DFT results

| crystal | symmetry | functional | result |
|---|---|---|---|
| BaCuO2 | Cmcm | PET-OMAD-S (machine-learned potential) | cell volume V 259.5 Å³; number of formula units Z 4; volume per atom 16.22 Å³ |
| ScAuSe2 | R-3m | BEEF-vdW | volume of the conventional unit cell (hexagonal axes, 12 atoms) 326.6 Å³; volume per atom 27.22 Å³ |
| SrSiN$_{2}$ | I$\bar{4}$2d | r2SCAN+rVV10 | unit cell volume (Z = 4) 208.3 Å³; volume per atom 13.02 Å³ |
| Cs3RbPt2Cl12 | P-4m2 | DFT-r2SCAN | conventional cell volume (18 atoms) 539.1 Å³; volume per atom 29.95 Å³ |
| Fe3CoPdNi | Amm2 | EAM (force field) | volume of the conventional unit cell 145.5 Å³; number of formula units Z 2 |
| Gd$_{2}$CF$_{2}$ | P$\bar{3}$m1 | DFT-r2SCAN | unit cell volume 77.25 Å³; number of atoms in the cell 5 |
| GaIn$_{5}$Y$_{6}$ | Cmmm | DFT-r2SCAN | unit-cell volume 620.9 Å³; number of atoms in the cell 24 |
| CsKTe | R-3m | DFT-PBEsol | unit cell volume (hexagonal axes) 905.2 Å³; number of formula units Z 6 |